Crystal & Symmetry & Functional & Remark & Result \\
\hline
PbBiFeZrO$_{6}$ & Imm2 & mBJ & another spin order may be lower & net moment 5.0 μB/formula unit \\
Li$_{2}$CrO$_{2}$F & P-3m1 & r2SCAN+U & - & magnetic moment 0.00 μB/formula unit \\
cerium silver gold silicide (Ce$_{2}$AgAuSi$_{2}$) & P3m1 & r²SCAN & another spin order may be lower & net moment 2.03 μB/formula unit \\
ramsdellite-type TiO$_{2}$ & - & HSE06 & - & magnetic moment 0.00 μB per formula unit \\
LiMg2Ti4VN8 & P-4m2 & PBEsol & the magnetic order is undecided & magnetic moment per formula unit 0.00 μB \\
La$_{8}$Sb$_{5}$Te & I-4 & r2SCAN+rVV10 & - & magnetic moment per formula unit 1.28 μB \\
nickel manganese niobium oxide (Ni$_{2}$MnNbO$_{6}$) & P1 & r²SCAN & - & magnetic moment 0.00 μB/formula unit \\
K-Pt-Ag compound KPtAg & Imma & r²SCAN & - & net moment 0.00 μB per formula unit \\
KPF$_{6}$ & R-3 & r²SCAN & - & net moment 0.00 μB per formula unit \\
iron manganese boride (Fe$_{3}$MnB$_{2}$) & Fmm2 & PBEsol & - & magnetic moment 5.39 μB per formula unit \\
barium copper indium fluoride (BaCuInF$_{7}$) & P2$_{1}$/c & r2SCAN+U & the magnetic order is undecided & magnetic moment per formula unit 1.0 μB \\
SrBiO$_{2}$Br & Cmcm & PBE & - & total magnetic moment per formula unit 0.00 μB \\
indium gallium phosphide (InGa$_{2}$P$_{3}$) & Imm2 & r2SCAN+rVV10 & - & magnetic moment 0.00 μB per formula unit \\
1T-VS$_{2}$ & - & LDA & - & net magnetic moment per formula unit 0.00 μB \\
BiI$_{2}$Br & C2/m & r2SCAN+rVV10 & - & total magnetic moment 0.00 μB/formula unit \\
Nb-Fe-Cu compound Nb$_{3}$Fe$_{2}$Cu & P4/mmm & PBEsol+SOC & another spin order may be lower & net moment per formula unit 1.85 μB \\